Simulation summary

Within r2SCAN, KSbS2 (C2/c) is found to have a volume of the unit cell (Z = 4) of 477.8 Å³ and a volume per atom of 29.86 Å³.
half-Heusler HfRhAs was studied in LDA, where its volume of the unit cell (12 atoms) equals 213.3 Å³ and its volume per atom equals 17.77 Å³.
Within PBEsol, low-cristobalite GaPO4 is found to have a volume of the unit cell (Z = 4) of 342.4 Å³.
Al1 Nb1 O6 Pb2 (Pmm2) was studied in PET-MAD-S 1.6 (machine-learned potential), where its volume of the unit cell equals 122.8 Å³, its number of atoms in the cell equals 10 and its volume per atom equals 12.28 Å³.